Within r2SCAN+rVV10, ordered Hg0.25Zn0.75O (I-4m2, No. 119) is found to have a unit cell volume of 221.6 Å³, a number of atoms in the cell of 16 and a volume per atom of 13.85 Å³.

Within rVV10, stannous chloride (C2/m, No. 12) is found to have a unit cell volume (Z = 6) of 499.1 Å³.

LiAgAl2Se4 (I-42m, No. 121) was studied in r2SCAN+rVV10, where its unit cell volume (Z = 2) equals 373.9 Å³.

Sc2GeC (P63/mmc, No. 194) was studied in r2SCAN, where its unit cell volume equals 133.2 Å³ and its number of atoms in the cell equals 8.

HfPd6Bi (P4/mmm, No. 123) was studied in r2SCAN, where its unit cell volume equals 132.2 Å³ and its number of formula units Z equals 1.

InGaSSe (P3m1) was studied in PBE+D3(BJ), where its unit cell volume (8 atoms) equals 201.2 Å³.

Within PET-OMat-S (machine-learned potential), K2NaI2Br (Immm, No. 71) is found to have a unit cell volume (Z = 2) of 482.0 Å³ and a volume per atom of 40.16 Å³.

RbNa2BO3 (Pmmn, No. 59) was studied in r2SCAN+rVV10, where its unit cell volume (Z = 2) equals 205.5 Å³ and its volume per atom equals 14.68 Å³.

Within r2SCAN, Au4ZnIn (Imma) is found to have a unit cell volume of 433.9 Å³, a number of formula units Z of 4 and a volume per atom of 18.08 Å³.

Mg2RhIn (Cmcm, No. 63) was studied in AM05, where its unit cell volume equals 279.8 Å³, its number of formula units Z equals 4 and its volume per atom equals 17.49 Å³.

Within PBE, Hf9V4As (P63/mmc, No. 194) is found to have a unit cell volume of 546.6 Å³, a number of formula units Z of 2 and a volume per atom of 19.52 Å³.

ScSi2 (Cmcm) was studied in HSE06, where its unit cell volume equals 199.4 Å³, its number of formula units Z equals 4 and its volume per atom equals 16.62 Å³.